compound & symmetry & theory & onset of direct absorption at 1 per μm [eV] & theoretical onset above band gap [eV] & onset of direct absorption at 10 per μm [eV] & direct absorption at 589 nm [per μm] & efficiency of an ideal solar cell 0.5 μm thick by direct absorption [%] \\
\hline
monoclinic PbCd$_2$MnCl$_8$ & #10 & r2SCAN+U+rVV10 shifted to the HSE06 gap & 4.45 & 0.40 & 4.66 & 0.00 & 0.0 \\